Calculated properties

## calcium ferrite (CaFe2O4)
r2SCAN+U+rVV10 results
volume of the conventional unit cell (Z = 4): 296.2 Å³
volume per atom: 10.58 Å³

## GaAlP2 (P-4m2)
rSCAN results
volume of the conventional unit cell: 164.2 Å³
number of formula units Z: 2

## Mg2AuAl3 (P6_3/mmc)
DFT (PBEsol) results
volume of the conventional unit cell (12 atoms): 212.6 Å³

## Fe2Ni9Sn (P4/mmm)
DFT (r2SCAN) results
volume of the conventional unit cell (12 atoms): 137.4 Å³
volume per atom: 11.45 Å³

## HfTi2N2O (I4mm)
DFT-LDA results
volume of the conventional unit cell (Z = 2): 119.6 Å³
volume per atom: 9.965 Å³

## Mn2Co (Imma)
DFT (r2SCAN) results
volume of the conventional unit cell: 301.7 Å³
number of formula units Z: 8

## lead hafnate (R-3)
DFT (PBEsol) results
volume of the conventional unit cell (hexagonal axes): 497.4 Å³
number of atoms in the cell: 30

## L11 NiCu (R-3m)
DFT (PBEsol) results
volume of the conventional unit cell (hexagonal axes): 64.62 Å³
number of formula units Z: 3

## MgIr2Si (Fm-3m)
DFT (r2SCAN) results
volume of the conventional unit cell: 213.9 Å³
number of atoms in the cell: 16
volume per atom: 13.37 Å³

## HfTa5C6 (P-3m1)
PET-OMAD-S (machine-learned potential) results
volume of the conventional unit cell (Z = 1): 133.5 Å³

## SiGe3 (R3m)
optB86b-vdW results
volume of the conventional unit cell (hexagonal axes): 549.4 Å³
number of atoms in the cell: 24
volume per atom: 22.89 Å³

## 1T-phase tungsten diselenide
r2SCAN+D3(BJ) results
volume of the conventional unit cell (Z = 1): 61.66 Å³
volume per atom: 20.55 Å³

## Sr3ZnSn2 (Pnma)
DFT (r2SCAN) results
volume of the conventional unit cell (Z = 4): 813.6 Å³

## CsCuO (Cmcm)
hybrid DFT (HSE06) results
volume of the conventional unit cell (Z = 4): 324.9 Å³
volume per atom: 27.07 Å³

## yttrium hydroxide (P2_1)
DFT (r2SCAN) results
volume of the conventional unit cell: 122.2 Å³
number of formula units Z: 2
volume per atom: 8.730 Å³

## lithium scandate (R-3m)
SevenNet-l3i5 (machine-learned potential) results
volume of the conventional unit cell (hexagonal axes, 12 atoms): 125.2 Å³
volume per atom: 10.43 Å³

## TiVGaN (P-3m1)
DFT (r2SCAN) results
volume of the conventional unit cell: 97.60 Å³
number of atoms in the cell: 8
volume per atom: 12.20 Å³

## Ba3SrMg8 (R3m)
DFT (r2SCAN) results
volume of the conventional unit cell (hexagonal axes, 36 atoms): 1206 Å³
volume per atom: 33.51 Å³

## CdHg3Se4 (P-43m)
DFT-LDA results
volume of the conventional unit cell: 223.9 Å³
number of formula units Z: 1

## Ga2VO4(AsO4) (Amm2)
DFT (r2SCAN) results
volume of the conventional unit cell (24 atoms): 271.4 Å³

## CsAuO (Cmcm)
DFT (PBE) results
volume of the conventional unit cell: 397.2 Å³
number of formula units Z: 4

## Rb2SiAsP (Ima2)
PET-OMAD-S (machine-learned potential) results
volume of the conventional unit cell: 607.4 Å³
number of formula units Z: 4

## Sr16Zr7SbO32 (P-1)
r2SCAN0 results
volume of the conventional unit cell (Z = 1): 854.0 Å³

## 4H-silicon carbide (P6_3mc)
DFT (PBEsol) results
volume of the conventional unit cell: 83.24 Å³
number of atoms in the cell: 8